DFT results

Crystal & Functional & Remark & Vibrational entropy at 300 K [k_B per atom] & ZPE [meV/atom] \\
\hline
amorphous Zr51Ba28Ti21 oxide & r²SCAN+rVV10 & a learned potential made the glass & 2.59 & 63.7 \\
SiCN:H glass (22 at.% Si, 46 at.% C, 14 at.% N and 18 at.% H, 2.382 g/cm3) & r²SCAN+rVV10 & a learned potential made the glass & 0.950 & 158 \\
glassy Fe$_{4}$P & r²SCAN & a learned potential made the glass & 3.40 & 39.8 \\
glassy WTaB (atomic ratio W:Ta:B = 58:15:27) & r²SCAN & a learned potential made the glass & 3.51 & 46.3 \\
Sn$_{17.4}$Ga$_{16.7}$Zn$_{3}$O$_{62.9}$ glass & r²SCAN+rVV10 & a learned potential made the glass & 2.33 & 69.3 \\
Si–La–Al–O–N glass (25 at.% Si, 10.5 at.% La, 1.9 at.% Al, 50.7 at.% O and 11.9 at.% N) & r²SCAN+rVV10 & a learned potential made the glass & 1.98 & 91.3 \\
Al$_{16}$Ti$_{12}$Si$_{6.2}$La$_{2.2}$O$_{63.6}$ glass & r²SCAN+rVV10 & a learned potential made the glass & 1.84 & 86.0 \\
amorphous As12Ge8S80 & r²SCAN+rVV10 & a learned potential made the glass & 3.92 & 41.7 \\
SiB$_{2.727}$C$_{3.182}$N$_{2.182}$ glass (2.765 g/cm3) & r²SCAN+rVV10 & a learned potential made the glass & 0.850 & 138 \\
Hf$_{18.5}$Al$_{9.4}$Si$_{7}$O$_{65.1}$ glass & r²SCAN+rVV10 & a learned potential made the glass & 2.08 & 80.7 \\
amorphous Fe68B27Ga5 & r²SCAN & a learned potential made the glass & 2.78 & 54.1 \\
glassy CoFeSiB (atomic ratio Co:Fe:Si:B = 35:27:14:24) & r²SCAN & a learned potential made the glass & 2.73 & 55.3 \\
SiC:H glass (26 at.% Si, 56 at.% C and 18 at.% H, 2.434 g/cm3) & r²SCAN+rVV10 & a learned potential made the glass & 0.971 & 154 \\
In$_{34.8}$Ga$_{2.4}$Si$_{2.4}$O$_{60.5}$ glass & r²SCAN+rVV10 & a learned potential made the glass & 2.63 & 63.2 \\
Zn$_{36.4}$Sn$_{5.5}$Hf$_{3.6}$O$_{54.5}$ glass & r²SCAN+rVV10 & a learned potential made the glass & 2.74 & 60.0 \\
Si$_{28.7}$Ti$_{4.7}$O$_{66.7}$ glass & r²SCAN+rVV10 & a learned potential made the glass; the cells have voids & 1.77 & 101 \\
Ba$_{3.4}$Te$_{31}$O$_{65.5}$ glass & r²SCAN+rVV10 & a learned potential made the glass & 3.04 & 59.3 \\
Hf$_{18.1}$La$_{13.1}$Ti$_{4.3}$O$_{64.5}$ glass & r²SCAN+rVV10 & a learned potential made the glass & 2.68 & 62.0 \\
amorphous Hf31Al30Ti21Y18 oxide & r²SCAN+rVV10 & a learned potential made the glass & 2.14 & 74.4 \\
amorphous Zn49Ga25Zr20In6 oxide & r²SCAN+rVV10 & a learned potential made the glass & 2.60 & 63.4 \\
glassy NiSi (atomic ratio Ni:Si = 64:36) & r²SCAN & a learned potential made the glass; some cells are partly ordered & 3.21 & 43.8 \\
GeTeSe glass (atomic ratio Ge:Te:Se = 34:42:24) & r²SCAN+rVV10 & a learned potential made the glass & 5.30 & 23.4 \\
glassy FeNbSiP (atomic ratio Fe:Nb:Si:P = 56:16:16:12) & r²SCAN & a learned potential made the glass & 3.33 & 41.2 \\
Zn$_{16.5}$Ge$_{11.8}$Si$_{7.9}$In$_{3.1}$O$_{60.6}$ glass & r²SCAN+rVV10 & a learned potential made the glass & 2.37 & 76.3 \\
amorphous Al54Hf32Ta14 oxide & r²SCAN+rVV10 & a learned potential made the glass & 2.02 & 79.9 \\
SnTeS glass (atomic ratio Sn:Te:S = 9:74:17) & r²SCAN+rVV10 & a learned potential made the glass & 5.76 & 20.5 \\
amorphous In72Ga12Sn9Zn7 oxide & r²SCAN+rVV10 & a learned potential made the glass & 2.66 & 61.8 \\
GeAsSeS glass (atomic ratio Ge:As:Se:S = 27:27:20:26) & r²SCAN+rVV10 & a learned potential made the glass & 4.28 & 33.3 \\
Al$_{38}$La$_{2}$O$_{60}$ glass & r²SCAN+rVV10 & a learned potential made the glass & 1.62 & 89.4 \\
glassy CoFeAlNb (atomic ratio Co:Fe:Al:Nb = 50:21:17:12) & r²SCAN & a learned potential made the glass; some cells are partly ordered & 3.52 & 38.0 \\
amorphous C41Si30H20N9 at 2.098 g/cm³ & r²SCAN+rVV10 & a learned potential made the glass & 1.135 & 147 \\
amorphous Ge26Se40Te34 & r²SCAN+rVV10 & a learned potential made the glass & 5.26 & 24.5 \\